compound & symmetry & system & theory & mean atomic volume [Å³ per atom] \\
\hline
SrAgTeF & P4/nmm & - & DFT (PBEsol) & 21.8 \\
CsK6NaGe6Si2 & Pa-3 & - & r2SCAN meta-GGA & 33.0 \\
SrFe4O7 & P312 & - & r2SCAN meta-GGA & 12.7 \\
CoMn₂S₈Ti₂ & C2/m & - & r2SCAN meta-GGA & 17.6 \\
Ag₂Pt₃ & C2/m & - & PET-MAD-S 1.6 (machine-learned potential) & 16.0 \\
Cu₂Pd₅Pt & I4/mmm & - & HSE06 hybrid DFT & 14.2 \\
BaF₁₀Te₂ & C2/c & - & r2SCAN+rVV10 & 14.7 \\
Ca2Ru2O7 & Fd-3m & - & DFT (PBEsol) & 11.8 \\
aluminum monoxide (AlO) & Imm2 & -3% biaxial strain in the (010) plane & HSE06 hybrid DFT & 14.0 \\
Hg₂O₄S₄ & P2₁/m & - & r2SCAN+rVV10 & 18.0 \\
Pt₂Y₃Zn & P4/mmm & - & r2SCAN meta-GGA & 21.5 \\
K3Mg2F7 & I4/mmm & - & PET-MAD-S 1.6 (machine-learned potential) & 13.8 \\
Ca₃Se₂Te & P-3m1 & - & PET-OMAD-S (machine-learned potential) & 27.1 \\
Cl₉CsW₃ & P-3 & - & r2SCAN+U+rVV10 & 25.0 \\
Mn8Sn & I4/mmm & - & r2SCAN meta-GGA & 11.6 \\
ordered SnSe₀.₇₅S₀.₂₅ & C2 & - & DFT (PBEsol) & 25.9 \\